According to r²SCAN, hexagonal Lu₃Mn₃Ga₂Si in P-62m, #189 (remark: metallic, and in good metals electrons carry most of the heat) has a K/G of 1.32, a longitudinal sound velocity of 4.43 km s⁻¹, a v_t of 2.72 km s⁻¹, a Debye sound velocity v_D of 3.00 km s⁻¹, a Debye temperature of 336 K and a κ_L,min of 0.78 W/(m·K).